Computed values

Compound, Space group, System, Theory, Result
Ga6NP5, C222, -, mBJ, hole effective mass (harmonic mean over directions) 0.327 m_e
UMnSbN, P4/nmm, compare: mixture, PBE against the same mixture, formation energy from competing phases (GGA-PBE) 66 meV/atom
K4Re2OCl10, I4/mmm, -, r2SCAN meta-GGA, total magnetic moment per atom 0.00 μ_B/atom
ordered Mg0.5Hg0.25Zn0.25O, P4/mmm, (100)-plane biaxial strain: +0.5%, MACE-MPA-0 (machine-learned potential), "strain energy 0.229 meV/atom; average in-plane normal stress (+ tensile, − compressive) 0.635 GPa"